DFT results

SrₓCa₁₋ₓTa₂O₆ (x = 0.083) (No. 62), random-alloy phase
functional: HSE06 hybrid DFT
band gap from the valence band maximum to the conduction band edge near k = (0, 0.25, 0): 5.35 eV

Cu2ZnGe0.25Sn0.75S4 (I-42m), random alloy
functional: HSE06 hybrid DFT
energy gap to the conduction band edge at the zone-boundary point k = (0.5, 0.5, 0): 1.63 eV